DFT results

- tetragonal HfNbC₂ (P4/mmm): PET-MAD-S 1.6 (machine-learned potential) unit cell volume 47.02 Å³, number of atoms in the cell 4, volume per atom 11.75 Å³
- monoclinic Sr₂Cu₂BiSb (C2/m): PET-OMat-S (machine-learned potential) unit cell volume 655.1 Å³, number of atoms in the cell 24